DFT results

ZnIn2SnP4 (#121); perturbation theory (r2SCAN); ε∞ used in AMSET 10.0